| crystal | symmetry | theory | remark | net magnetization [Bohr magnetons per atom] |
|---|---|---|---|---|
| iridium(III) bromide | #12 | r2SCAN+rVV10 | - | 0.00 |
| sodium selenide | #194 | HSE06+D3 | - | 0.00 |
| MgPdCu | Pnma | r2SCAN | - | 0.00 |
| NiLa2O3F2 | #66 | r2SCAN+U | - | 0.00 |
| Li2Zr5N7 (lithium zirconium nitride) | #160 | r2SCAN | - | 0.00 |
| Ca2AsI | #166 | r2SCAN+rVV10 | - | 0.00 |
| NdNiC2 (neodymium nickel carbide) | #38 | r2SCAN | 4f moments left out | 0.00 |
| CaICl | C2/m | r2SCAN+rVV10 | - | 0.00 |
| Li2CrF4 | P4/mcc | r2SCAN+U | - | 0.00 |
| TlAgS (thallium silver sulfide) | #63 | r2SCAN | - | 0.00 |
| Ca2Ir2Ge (calcium iridium germanide) | #12 | r2SCAN | - | 0.00 |
| AcNbO3 (actinium niobium oxide) | #74 | PBEsol | - | 0.00 |
| HfZrPdH2 | I4mm | r2SCAN | - | 0.00 |
| K2NaSb (potassium sodium antimonide) | #191 | PBE | - | 0.00 |
| LiSeH | P41 | r2SCAN+rVV10 | - | 0.00 |
| TlAgCdSe2 | R3m | r2SCAN+rVV10 | - | 0.00 |
| Lu3Hf3TaO13 (lutetium hafnium tantalum oxide) | #146 | r2SCANh | - | 0.00 |
| CuAlGe (copper aluminum germanide) | #166 | r2SCAN | - | 0.00 |
| CrUO6 | C2 | r2SCAN+U | - | 0.00 |
| NaFeS2 | I-42d | r2SCAN | - | 0.00 |
| BiAu2Br5 (bismuth gold bromide) | #87 | r2SCAN+D4 | - | 0.00 |
| lead(II) fluoride | #164 | PBE | - | 0.00 |
| La2Rh2I (lanthanum rhodium iodide) | #194 | r2SCAN+rVV10 | - | 0.00 |
| RbAg2CuTe2 (rubidium silver copper telluride) | #12 | r2SCAN+rVV10 | - | 0.00 |
| Cd3Au2RhHo3H3 | #189 | r2SCAN | 4f moments left out | 0.00 |
| LiCoAlO4 | C2/c | r2SCAN+U | - | 0.00 |
| Gd3NCl6 | #12 | r2SCAN+rVV10 | the magnetic order is undecided | 0.70 |
| Mn6AgZnC2 (manganese silver zinc carbide) | #123 | PBEsol | - | 1.47 |
| HfGeAs | #129 | PBEsol | - | 0.00 |
| LiFe2F6 (lithium iron fluoride) | #136 | r2SCAN | - | 0.00 |
| LiVMoCl6 (lithium vanadium molybdenum chloride) | #146 | r2SCAN+U | - | 0.67 |
| Sr2MnFeO6 | C2/m | r2SCAN | - | 0.00 |